First-principles data

formula, symmetry, case, method, remark, result
K4Ac3PuO8, R-3m, -, r²SCAN, -, magnetization M 0.31 μB per atom
Sc2Mn3Ni, C2/m, -, r²SCAN, -, number of electrons in occupied 3d states per Sc atom 1.9; barycentre of the filled part of the Sc 3d band referenced to the Fermi energy -1.60 eV; number of electrons in occupied 3d states per Mn atom 5.6; barycentre of the filled part of the Mn 3d band referenced to the Fermi energy -2.94 eV; number of electrons in occupied 3d states per Ni atom 8.8; barycentre of the filled part of the Ni 3d band referenced to the Fermi energy -2.03 eV
AgZn3InS5, P1, "Ag vacancy, site 1a at 0 0 0", r²SCAN with HSE06 band edges, further charges may be stable, number of unpaired electrons in the 0 charge state 1; number of unpaired electrons in the -1 charge state 0.00
BaMn2Bi2, I4/mmm, -, r²SCAN+rVV10, -, shortest Mn–Bi bond length 2.83 Å; shortest Ba–Bi bond length 3.71 Å
Fe1.125Si1.875N4, P63/m, disordered solid solution, r²SCAN, -, formation energy per atom -0.59 eV atom⁻¹
YZrP2, R-3m, -, PET-OMAD-S (machine-learned potential), without LO-TO splitting, highest optical phonon frequency at Γ 349 cm⁻¹
Ta2Co21B6, Fm-3m, -, r²SCAN, -, m(Ta) -0.20 μ_B; m(B) -0.07 μ_B
AgZn2GaSe4, Pm, electrons, r²SCAN+SOC, "The undoped crystal's own electrons and holes change the coefficient by 10 μV/K or more up to 10¹⁸ per cm³ at 300 K, up to 10¹⁹ at 600 K and up to 10¹⁹ at 900 K, and the second set's often at heavier doping and lower temperature too. Those values hang on the gap, and on giving electrons and holes the same relaxation time. r2SCAN usually makes a gap too narrow. HSE06 gives these bands a gap of 0.53 eV", largest ratio of power factor to scattering time at 300 K with a thermopower of at least 100 μV/K in magnitude 0.79 ×10¹⁰ W/(m K² s); largest ratio of power factor to scattering time at 900 K with a thermopower of at least 100 μV/K in magnitude 5.9 ×10¹⁰ W/(m K² s)
Ni2PtSi, I4/mcm, -, r²SCAN, -, bulk resistivity times mean free path along the axis where the product is largest 36.8 ×10⁻¹⁶ Ω m²
LaTbS3, Pnma, -, r²SCAN, -, shortest Tb–S bond length 2.77 Å; shortest La–S bond length 2.87 Å
BaGe6N8, Imm2, holes, r²SCAN+SOC, -, maximum power factor per unit relaxation time (PF/τ) at 300 K 21 ×10¹⁰ W/(m K² s); maximum power factor per unit relaxation time (PF/τ) at 600 K 29 ×10¹⁰ W/(m K² s); maximum power factor per unit relaxation time (PF/τ) at 900 K 31 ×10¹⁰ W/(m K² s)
plumbous oxide, Pnma, -, r²SCAN+rVV10 and r²SCAN, -, mean energy of the longitudinal polar phonons 46 meV